r²SCAN run on Mn1 Si1 Y1 (Pnma) finished: resistivity times mean free path along worst axis = 30.6 ×10⁻¹⁶ Ω m²
r²SCAN run on In2 Pt3 Rh1 (Pmc2₁) finished: resistivity times mean free path along worst axis = 24.7 ×10⁻¹⁶ Ω m²
r²SCAN run on Sn2 V1 (P6₂22) finished: resistivity times mean free path along worst axis = 41.2 ×10⁻¹⁶ Ω m²
r²SCAN run on Ba1 Ga2 La2 Ni4 (C2/m) finished: resistivity times mean free path along worst axis = 30.2 ×10⁻¹⁶ Ω m²